Formula	Space group	Method	Remark	Result
LiOsGe$_2$O$_6$	Fm-3m	GGA-PBE	-	unit-cell volume (Z = 4) 459.3 Å³
Cr-Fe compound CrFe$_3$	Pm-3n	GGA-PBEsol	doubtful	unit cell volume (Z = 2) 88.47 Å³